hexagonal BaFeO3
functional: r²SCAN
volume of the conventional unit cell (30 atoms): 374.4 Å³
volume per atom: 12.48 Å³